Calculated properties

- NbO$_2$F (space group Cc, No. 9): r2SCAN+rVV10 lowest optic-mode frequency ω$_{opt}$,min 83 cm-1, highest zone-centre phonon wavenumber with the longitudinal-optical (LO) correction 1018 cm-1, total width of the hyperbolic bands 565 cm-1
- alpha-SnSe (space group Pnma), sheet, 3 layers: rVV10 cleavage energy E$_{cl}$ 0.53 J/m^2
- Heusler TiCu$_2$In (space group Fm-3m, No. 225): DFT (LDA) heat of formation -0.18 eV per atom
- cubic GaAs, under biaxial strain of +1.5% in the (001) plane: Tersoff (force field) E(ε) − E(0) 4.107 meV/atom, average in-plane normal stress (+ tensile, − compressive) 1.900 GPa